Calculated properties

tetragonal Hg3SeTe2 (I-4m2, #119) by Stillinger-Weber (force field) -> lowest optical phonon at the zone centre (negative if imaginary) 45.49 cm⁻¹